Simulation summary

## orthorhombic MgSO4 (Cmcm, no. 63), chlorine replacing oxygen (Cl(O)), site 8g at 0.23 0.46 0.25, in the growth that favours it most
r2SCAN with HSE06 band edges results
formation energy with Fermi level in mid gap: 2.78 eV

## monoclinic RhSbP (P21/c, no. 14), rhodium monovacancy (V(Rh)), in the growth that favours it most
r2SCAN with HSE06 band edges results
remark: further charges may be stable
formation energy with Fermi level in mid gap: 3.79 eV

## monoclinic CdSnSbP (Cc, no. 9), antimony monovacancy (V(Sb)), in the growth that favours it most
r2SCAN+rVV10 with HSE06 band edges results
remark: further charges may be stable
formation energy with Fermi level in mid gap: 1.54 eV

## triclinic Ca4TiN4 (P-1, no. 2), titanium-on-calcium antisite (Ti(Ca)), site 2i at 0.26 0.77 0.52, in the growth that favours it most
r2SCAN with HSE06 band edges results
remark: further charges may be stable
formation energy with Fermi level in mid gap: -0.65 eV

## NaLi3SiO4 (I41/a), interstitial H, in the growth that favours it most
r2SCAN with HSE06 band edges results
formation energy with Fermi level in mid gap: 1.55 eV

## 2H-WSe2, oxygen interstitial defect (O(i)), in the growth that favours it most
r2SCAN+rVV10 with HSE06 band edges results
remark: further charges may be stable
formation energy with Fermi level in mid gap: 2.18 eV

## triclinic GaSe2 (P1, no. 1), arsenic replacing selenium (As(Se)), site 1a at 0.5 0.89 0.24, in the growth that favours it most
r2SCAN+rVV10 with HSE06 band edges results
formation energy with Fermi level in mid gap: 0.80 eV

## Sc2SeS2 (Immm), Sc vacancy, in the growth that favours it most
r2SCAN with HSE06 band edges results
remark: further charges may be stable
formation energy with Fermi level in mid gap: 2.15 eV

## orthorhombic SrZnO2 (Pnma, no. 62), interstitial oxygen (O(i)), in the growth that favours it most
r2SCAN with HSE06 band edges results
formation energy with Fermi level in mid gap: 1.76 eV

## monoclinic Ba2LaBiO6 (C2/m, no. 12), magnesium replacing lanthanum (Mg(La)), in the growth that favours it most
r2SCAN with HSE06 band edges results
formation energy with Fermi level in mid gap: 0.93 eV

## triclinic NaPr(SeO4)2 (P-1, no. 2), magnesium replacing sodium (Mg(Na)), in equilibrium with the phases into which the crystal would decompose
r2SCAN with HSE06 band edges results
formation energy with Fermi level in mid gap: 1.19 eV

## tetragonal CdP2, silicon replacing phosphorus (Si(P)), site 8b at 0.19 0.71 0.43, in the growth that favours it most
r2SCAN with HSE06 band edges results
formation energy with Fermi level in mid gap: 1.19 eV

## monoclinic Ca2Ti3O8 (C2/m, no. 12), cobalt replacing titanium (Co(Ti)), site 2a at 0 0 0, in the growth that favours it most
r2SCAN with HSE06 band edges results
remark: further charges may be stable
formation energy with Fermi level in mid gap: 0.87 eV

## monoclinic Sr3W2O9 (C2/c, no. 15), vanadium replacing tungsten, in the growth that favours it most
r2SCAN with HSE06 band edges results
remark: further charges may be stable
formation energy with Fermi level in mid gap: 0.83 eV

## monoclinic LaCuS2 (P21/c, no. 14), nitrogen replacing sulfur (N(S)), site 4e at 0.09 0.73 0.5, in the growth that favours it most
r2SCAN with HSE06 band edges results
remark: further charges may be stable
formation energy with Fermi level in mid gap: 2.49 eV

## tetragonal ordered MgTe0.5Se0.5 (I-42d, no. 122), nitrogen replacing selenium (N(Se)), in the growth that favours it most
r2SCAN+rVV10 with HSE06 band edges results
remark: further charges may be stable
formation energy with Fermi level in mid gap: 1.19 eV

## monoclinic HgCd2S3 (Cc, no. 9), interstitial cadmium (Cd(i)), in the growth that favours it most
r2SCAN+rVV10 with HSE06 band edges results
remark: further charges may be stable
formation energy with Fermi level in mid gap: 1.03 eV

## 4H-Ge, substitutional phosphorus dopant (P(Ge)), site 4f at 1/3 2/3 0.16, in the growth that favours it most
r2SCAN with HSE06 band edges results
formation energy with Fermi level in mid gap: 0.53 eV

## orthorhombic Ta2Pt3Se8 (Pbam, no. 55), vanadium replacing tantalum, in the growth that favours it most
r2SCAN with HSE06 band edges results
formation energy with Fermi level in mid gap: 0.41 eV

## tetragonal ZnAl2GeN4 (I-42m, no. 121), aluminum-on-zinc antisite (Al(Zn)), in equilibrium with the phases into which the crystal would decompose
r2SCAN with HSE06 band edges results
formation energy with Fermi level in mid gap: 0.05 eV

## trigonal Mg2Ga2SeS4 (P-3m1, no. 164), nitrogen replacing sulfur (N(S)), site 2d at 1/3 2/3 0.4, in the growth that favours it most
r2SCAN+rVV10 with HSE06 band edges results
formation energy with Fermi level in mid gap: 1.54 eV

## Ca3SbBO3 (P63/mmc), Sb on O's site, in the growth that favours it most
r2SCAN with HSE06 band edges results
remark: further charges may be stable
formation energy with Fermi level in mid gap: 3.74 eV

## double perovskite Ba2YSbO6, silicon replacing antimony (Si(Sb)), in the growth that favours it most
r2SCAN with HSE06 band edges results
remark: further charges may be stable
formation energy with Fermi level in mid gap: 1.59 eV

## monoclinic Mg2HgSe3 (Cc, no. 9), manganese replacing magnesium (Mn(Mg)), site 4a at 0 0.08 0, in the growth that favours it most
r2SCAN+rVV10 with HSE06 band edges results
formation energy with Fermi level in mid gap: -0.07 eV

## monoclinic RbH2PO3 (P21/c, no. 14), fluorine replacing oxygen (F(O)), site 4e at 0.45 0.51 0.85, in equilibrium with the phases into which the crystal would decompose
r2SCAN with HSE06 band edges results
remark: further charges may be stable
formation energy with Fermi level in mid gap: 1.20 eV

## tetragonal Ba2HfSe2S2 (I4/mmm, no. 139), hydrogen interstitial defect (H(i)), in the growth that favours it most
r2SCAN+rVV10 with HSE06 band edges results
formation energy with Fermi level in mid gap: 0.74 eV

## orthorhombic Ba2Ge (Pnma, no. 62), hydrogen interstitial defect (H(i)), in the growth that favours it most
r2SCAN with HSE06 band edges results
remark: further charges may be stable
formation energy with Fermi level in mid gap: 0.53 eV

## arsenopyrite-type RuSbTe, hydrogen interstitial defect (H(i)), in the growth that favours it most
r2SCAN with HSE06 band edges results
remark: further charges may be stable
formation energy with Fermi level in mid gap: 1.23 eV

## tetragonal AgCuAl2Se4 (I-42m, no. 121), copper monovacancy (V(Cu)), in the growth that favours it most
r2SCAN with HSE06 band edges results
formation energy with Fermi level in mid gap: -0.40 eV

## tetragonal MgBeSn2P4 (I-4, no. 82), tin-on-magnesium antisite (Sn(Mg)), in the growth that favours it most
r2SCAN with HSE06 band edges results
remark: further charges may be stable
formation energy with Fermi level in mid gap: 0.59 eV

## trigonal Ge3TeSe2 (P3m1, no. 156), germanium monovacancy (V(Ge)), site 1b at 1/3 2/3 0.32, in the growth that favours it most
r2SCAN+rVV10 with HSE06 band edges results
formation energy with Fermi level in mid gap: -0.48 eV

## BaP3 (C2/m), interstitial H, in the growth that favours it most
r2SCAN+rVV10 with HSE06 band edges results
formation energy with Fermi level in mid gap: 0.99 eV